Computed values

[r²SCAN] Zr₃MoN₆ [Ia3̄]: conventional cell volume = 996.8 Å³, number of atoms in the cell = 80
[r²SCAN] LaY2Ni [Cmcm]: volume of the conventional unit cell = 453.4 Å³, number of formula units Z = 4
[r²SCAN] Ca₄Au₅Ga₃ [Cm]: unit cell volume (Z = 2) = 519.1 Å³, volume per atom = 21.63 Å³
[r²SCAN] MgIrIn₂ [Fm3̄m]: conventional cell volume = 289.9 Å³, number of formula units Z = 4
[LDA] SrCa₂O₃ [P3̄m1]: volume of the unit cell (Z = 1) = 84.73 Å³
[PBE0] In5Sb3Se3 [Pmm2]: unit cell volume (Z = 1) = 377.4 Å³
[r²SCAN] Pb₅Zr₃Ti₂O₁₅ [Cmm2]: unit cell volume = 697.5 Å³, number of atoms in the cell = 50, volume per atom = 13.95 Å³
[SCAN] NbNi₃ [P6₃/mmc]: volume of the conventional unit cell (Z = 2) = 95.04 Å³
[GGA-PBEsol] PtCu3Ag2 [P-3m1]: volume of the conventional unit cell = 83.29 Å³, number of formula units Z = 1, volume per atom = 13.88 Å³
[r2SCAN+D3(BJ)] Zn₂SnSiO₆ [R3]: volume of the conventional unit cell (hexagonal axes) = 300.7 Å³, number of formula units Z = 3
[LDA] BaCN₂ [R3̄m]: cell volume (hexagonal axes) = 232.8 Å³, number of formula units Z = 3
[r²SCAN] ZnGa₂AsPO₇ [R3]: volume of the conventional unit cell (hexagonal axes) = 484.7 Å³, number of atoms in the cell = 36